Simulation summary

Y2MgIrO6 (P21/c); r²SCAN; Y 4d orbital occupancy per atom 1.2; Y 4d-band center vs. VBM (occupied states) -4.36 eV; Ir 5d orbital occupancy per atom 6.7; Ir 5d-band center vs. VBM (occupied states) -3.53 eV; O 2p orbital occupancy per atom 5.0; O 2p-band center vs. VBM (occupied states) -3.89 eV
C7H10FN3O3S (P-1, triclinic); r2SCAN+rVV10; calculated smallest direct gap 4.09 eV
PbAlO4B (Pnma, orthorhombic); r²SCAN; RMS atomic displacement (B, a axis, 298 K) 0.078 angstrom; B rms displacement from equilibrium along b, ⟨u_b²⟩^(1/2), at 298 K 0.065 angstrom; u_rms,∥c(B, 298 K) 0.073 angstrom; RMS atomic displacement (O, a axis, 298 K) 0.091 angstrom; O rms displacement from equilibrium along b, ⟨u_b²⟩^(1/2), at 298 K 0.066 angstrom; u_rms,∥c(O, 298 K) 0.080 angstrom
VScO4 (P2/c, monoclinic); r²SCAN; mass density 4.34 g/cm^3; cohesive energy 6.43 eV/atom; vs observed: VScO4 (I41/amd): density 3600 kg/m³
TlCa2I5 (Cmcm); HSE06; calculated E_g 4.34 eV
Bi2Sb3GaTe9 (Cm, monoclinic); rev-vdW-DF2; mean atomic volume 32.6 Å³ per atom
Cd2FeBaH8 (P-3m1, trigonal); HSE06; calculated E_g 3.09 eV
Dy4Ni10Ga21 (C2/m); r²SCAN; NN Ni–Ga separation 2.34 angstrom; NN Dy–Ga separation 2.86 angstrom
Ta6Mg3O11 (P-3m1, trigonal); r²SCAN (remark: without LO-TO splitting); ω_max(Γ) 699 cm^-1
CrMnTl2S4 (Fddd, orthorhombic); r2SCAN+rVV10; Mn-projected spin moment magnitude from a calculation with spin-orbit coupling 3.91 Bohr magnetons; Cr-projected spin moment magnitude from a calculation with spin-orbit coupling 1.43 Bohr magnetons
ordered Hg0.75Zn0.25Se0.5Te0.5 (P3m1, trigonal); PBEsol; mean atomic volume 30.1 Å³ per atom
Sn3Ga2In3 (P-1, triclinic); r²SCAN; Ga 4p orbital occupancy per atom 1.9; normalized first moment of the occupied Ga 4p projected density of states about E_F -4.00 eV; Sn 5s orbital occupancy per atom 1.5; normalized first moment of the occupied Sn 5s projected density of states about E_F -6.73 eV; Sn 5p orbital occupancy per atom 2.4; normalized first moment of the occupied Sn 5p projected density of states about E_F -2.99 eV
zirconium diboride deposited on 3C-SiC(110); r2SCAN with HSE06 band edges (remark: this method failed its lab check); n-SBH 0.82 eV; p-SBH 1.40 eV
BiEr2Na3Te6 (C2/m, monoclinic); r2SCAN+rVV10; electron effective mass 0.81 mₑ
monoclinic wolframite NbScO4; fully quasi-harmonic phonons in HSE06 (with r2SCAN's k-mesh correction); directionally averaged coefficient of linear thermal expansion at room temperature from HSE06 within the full quasiharmonic approximation 4.6 10⁻⁶/K
Hg2BeTe3 (Cmc21), Te vacancy, site 8b at 0.15 0.19 0.39; r2SCAN+rVV10 with HSE06 band edges; zero-phonon line for hole capture in charge state -2 0.63 eV; Franck-Condon shift d_FC for capture of a hole by a center of charge -2 0.19 eV; free-to-bound emission peak (radiative hole capture, initial q = -2) 0.45 eV; emission linewidth at room temperature for hole capture by the -2 charge state 0.23 eV
cubic AuZn(100)/trigonal Zr5Te6(11-20) interface; r2SCAN+rVV10; ideal work of separation (W_sep) 1.96 J/m2; minimum interfacial distance 2.70 angstrom; work function of AuZn minus that of Zr5Te6 1.26 eV
antifluorite Be2C; HSE06+D3; compression modulus 225 GPa
CdSr2Ge2OS6 (P-421m, tetragonal); AM05; mean atomic volume 24.0 Å³ per atom
CaLaPd4Si4 (P4/mmm); r²SCAN; magnetization M 0.00 μB per atom
Ca2O4H2 (C2/m, monoclinic); r²SCAN; magnetization M 0.00 μB per atom
LaLi2CsI6 (R-3, rhombohedral); HSE06; calculated E_g 4.34 eV
SrGeNb2O8 (C2/m); HSE06; enthalpy of formation -2.53 eV/atom
WPb2O5 (P21/c, monoclinic); r2SCAN+rVV10; mean atomic volume 16.8 Å³ per atom